Simulation summary

According to r2SCAN meta-GGA, Gd3InN (Pm-3m) has an energy above the convex hull of 0.0 meV/atom, an atomization energy per atom of 4.93 eV/atom, an electronic DOS g(EF) of 0.31 per eV per atom, a Sommerfeld constant without mass enhancement of 3.65 mJ/(mol K²) and a mass per unit volume of 8.60 g cm⁻³.
According to r2SCAN meta-GGA, Nb4CTe5 (C2/m) has an energy above the convex hull of 37 meV/atom, an atomization energy per atom of 5.01 eV/atom, an electronic DOS g(EF) of 0.30 per eV per atom, a Sommerfeld constant without mass enhancement of 7.0 mJ/(mol K²), a mass per unit volume of 7.34 g cm⁻³ and a formation energy with SOC of -0.542 eV/atom.
According to PBEsol+DMFT, VTi2SiC4 (P3m1, #156) has a Sommerfeld coefficient of 8.056 mJ/(mol K²).
At the r2SCAN meta-GGA level, Sr2CaTeO6 (R-3) shows a lattice vibrational entropy at 50 K of 23 J/(mol K), a lattice vibrational entropy at 100 K of 70 J/(mol K), a lattice vibrational entropy at 200 K of 160 J/(mol K), a lattice vibrational entropy at 298 K of 232 J/(mol K), a lattice vibrational entropy at 600 K of 384 J/(mol K) and a lattice vibrational entropy at 1000 K of 506 J/(mol K).
At the r2SCAN+rVV10 level, ZnSnSb2 (P-4m2, #115) shows an energy above the convex hull of 0.0 meV/atom, an atomization energy per atom of 2.76 eV/atom, an electronic DOS g(EF) of 0.02 per eV per atom, a Sommerfeld constant without mass enhancement of 0.20 mJ/(mol K²), a mass per unit volume of 5.72 g cm⁻³ and a formation energy with SOC of -0.079 eV/atom. In experiments on ZnSnSb2 (sphalerite, F-43m), the density is 5.67 g/cm³.
According to DFT (PBEsol), TiGeO4 (Cmmm, #65) has a wavenumber of the lowest-lying optical phonon at the Brillouin zone centre (negative if imaginary) of 111.1 cm-1, a mean linear thermal expansivity at 300 K of 6.407 10⁻⁶/K, an overall Grueneisen parameter (T = 300 K) of 1.409, a molar heat capacity at constant pressure and 300 K of 109.56 J/(mol K) and an entropy S at T = 298.15 K of 93.24 J/(mol K).
At the r2SCAN meta-GGA level, YPd4Si (Cmmm, #65) shows an energy above the convex hull of 91 meV/atom, an atomization energy per atom of 5.00 eV/atom, an electronic DOS g(EF) of 0.44 per eV per atom, a Sommerfeld constant without mass enhancement of 6.18 mJ/(mol K²) and a mass per unit volume of 8.88 g cm⁻³.
At the PBEsol, quasi-harmonic to first order, at constant pressure, with the electrons' part, if any level, CuAlTe2 (I-42d, #122) shows a heat capacity at constant pressure at 300 K by PBEsol of 94.4 J/(mol K).
At the r2SCAN meta-GGA level, Mg3Pt2Sn2 (P63/mmc) shows an energy above the convex hull of 68 meV/atom, an atomization energy per atom of 3.89 eV/atom, an electronic DOS g(EF) of 0.29 per eV per atom, a Sommerfeld constant without mass enhancement of 4.83 mJ/(mol K²), a mass per unit volume of 8.28 g cm⁻³ and a formation energy with SOC of -0.584 eV/atom.
At the r2SCAN meta-GGA level, Nb3V2B6 (Cmmm, #65) shows an energy above the convex hull of 43 meV/atom, an atomization energy per atom of 6.80 eV/atom, an electronic DOS g(EF) of 0.31 per eV per atom, a Sommerfeld constant without mass enhancement of 8.0 mJ/(mol K²) and a mass per unit volume of 6.73 g cm⁻³.
According to r2SCAN meta-GGA, NiPt2 (Immm, #71) has an energy above the convex hull of 55 meV/atom, an atomization energy per atom of 5.41 eV/atom, an electronic DOS g(EF) of 1.03 per eV per atom, a Sommerfeld constant without mass enhancement of 7.32 mJ/(mol K²), a mass per unit volume of 17.78 g cm⁻³ and a formation energy with SOC of -0.062 eV/atom.
According to r2SCAN meta-GGA, Pd4Au2Bi3 (C2/m) has an energy above the convex hull of 85 meV/atom, an atomization energy per atom of 3.49 eV/atom, an electronic DOS g(EF) of 0.28 per eV per atom, a Sommerfeld constant without mass enhancement of 6.03 mJ/(mol K²), a mass per unit volume of 13.2 g cm⁻³ and a formation energy with SOC of -0.089 eV/atom.
According to r2SCAN+U, KNiAsO4 (R-3, #148) has a lattice vibrational entropy at 50 K of 9.1 J/(mol K), a lattice vibrational entropy at 100 K of 37.8 J/(mol K), a lattice vibrational entropy at 200 K of 96.6 J/(mol K), a lattice vibrational entropy at 298 K of 144.9 J/(mol K), a lattice vibrational entropy at 600 K of 249.2 J/(mol K) and a lattice vibrational entropy at 1000 K of 333.2 J/(mol K).
According to PBEsol+DMFT at 600 K with a fixed double counting, Ti3Be2Si3 (Cmcm, #63) has a magnetic-ion contribution to the states at the poorer edge of the DMFT gap (0 if there is no gap or a wide band sets it) of 0.00 % and an electronic heat capacity coefficient by DMFT of 6.64 mJ/(mol K²).
According to r2SCAN meta-GGA, TiMn3 (C2/m, #12) has an atomization energy per atom of 3.56 eV/atom, an electronic DOS g(EF) of 0.60 per eV per atom, a Sommerfeld constant without mass enhancement of 5.68 mJ/(mol K²) and a mass per unit volume of 6.19 g cm⁻³.
At the r2SCAN meta-GGA level, LaPtAlN (P4/nmm, #129) shows an energy above the convex hull of 99 meV/atom, an atomization energy per atom of 5.85 eV/atom, an electronic DOS g(EF) of 0.32 per eV per atom, a Sommerfeld constant without mass enhancement of 3.04 mJ/(mol K²), a mass per unit volume of 8.89 g cm⁻³ and a formation energy with SOC of -1.345 eV/atom.
At the r2SCAN+rVV10 level, amorphous Si46Mg22Al17Zr15 oxide (remark: a learned potential made the glass) shows a phonon entropy at 300 K of 1.83 k_B per atom and a zero-point energy of 90.8 meV/atom.
According to r2SCAN+rVV10, Sr2PdAs3 (Fmmm, #69) has an energy above the convex hull of 75 meV/atom, an atomization energy per atom of 3.88 eV/atom, an electronic DOS g(EF) of 0.41 per eV per atom, a Sommerfeld constant without mass enhancement of 5.76 mJ/(mol K²) and a mass per unit volume of 5.74 g cm⁻³.
At the r2SCAN+rVV10, harmonic level, CsBi3Se5 (Pnma) shows a maximum phonon frequency (dispersion-corrected r2SCAN) of 186 cm-1, an entropy of lattice vibrations at 298 K at the r2SCAN level of 427.5 J/(mol K) and a wavenumber of the largest imaginary mode at the r²SCAN level (written as negative, 0 if absent) of 0 cm-1.
According to r2SCAN meta-GGA, Sr8CuAu2 (C2/m, #12) has an energy above the convex hull of 45 meV/atom, an atomization energy per atom of 2.58 eV/atom, an electronic DOS g(EF) of 0.84 per eV per atom, a Sommerfeld constant without mass enhancement of 21.7 mJ/(mol K²), a mass per unit volume of 4.10 g cm⁻³ and a formation energy with SOC of -0.299 eV/atom.
At the r2SCAN+rVV10 level, Cu3BrCl3 (P63/m, #176) shows an energy above the convex hull of 39 meV/atom, an atomization energy per atom of 3.15 eV/atom, an electronic DOS g(EF) of 0.80 per eV per atom, a Sommerfeld constant without mass enhancement of 13.23 mJ/(mol K²) and a mass per unit volume of 3.70 g cm⁻³.
At the r2SCAN+rVV10 level, demicheleite-(I) (BiSI) shows a Cv (T = 50 K) of 37.5 J/(mol K), a Cv (T = 100 K) of 55.5 J/(mol K), a Cv (T = 200 K) of 68.1 J/(mol K), a Cv (T = 298 K) of 71.7 J/(mol K), a Cv (T = 600 K) of 74.1 J/(mol K) and a Cv (T = 1000 K) of 74.4 J/(mol K).
According to r2SCAN meta-GGA, LaW2B6 (Immm) has an energy above the convex hull of 42 meV/atom, an atomization energy per atom of 6.81 eV/atom, an electronic DOS g(EF) of 0.27 per eV per atom, a Sommerfeld constant without mass enhancement of 5.67 mJ/(mol K²), a mass per unit volume of 9.81 g cm⁻³ and a formation energy with SOC of -0.461 eV/atom.
According to r2SCAN meta-GGA, Ni12Ge3Sb (P4/mmm, #123) has an energy above the convex hull of 13 meV/atom, an atomization energy per atom of 4.58 eV/atom, an electronic DOS g(EF) of 0.33 per eV per atom, a Sommerfeld constant without mass enhancement of 12.3 mJ/(mol K²), a mass per unit volume of 9.50 g cm⁻³ and a formation energy with SOC of -0.201 eV/atom.